First-principles data

According to DFT-HSE06, HgAl4O7 (C2/c) has a calculated smallest direct gap of 3.89 eV, a calculated SOC-corrected band gap of 3.88 eV and a calculated lowest direct energy gap with spin–orbit effects of 3.89 eV.
According to DFT-HSE06, strontium gallate (SrGa2O4) (P2_1/c) has a calculated smallest direct gap of 4.53 eV and a calculated SOC-corrected band gap of 4.53 eV. Experimentally, SrGa2O4 (phase not stated) has an optical gap of 4.7 eV (optical absorption).